First-principles data

Within DFT-r2SCAN, InLaO (P4/nmm, #129) is found to have a width of the hyperbolic range of photon energy of 0.50 eV, a chroma C* of 6, a lightness L* of 81.4, a redness a* of -3, a yellowness b* of 5 and a least plasma energy over polarisations of 1.26 eV.
Within DFT-r2SCAN, Sn2Au2Ba (P4/nmm, #129) is found to have a width of the hyperbolic range of photon energy of 0.00 eV, a chroma C* of 3, a lightness L* of 77, a redness a* of 3, a yellowness b* of 2 and a least plasma energy over polarisations of 3.62 eV.
WTi3N4 (Pm-3m, #221) was studied in DFT-r2SCAN, where its width of the hyperbolic range of photon energy equals 0.00 eV, its chroma C* equals 15, its lightness L* equals 93, its redness a* equals -2, its yellowness b* equals 15 and its least plasma energy over polarisations equals 8.43 eV.
Sc3Bi2Se (P-3m1) was studied in DFT-r2SCAN, where its width of the hyperbolic range of photon energy equals 0.12 eV, its chroma C* equals 2, its lightness L* equals 71, its redness a* equals 1, its yellowness b* equals 1 and its least plasma energy over polarisations equals 2.07 eV.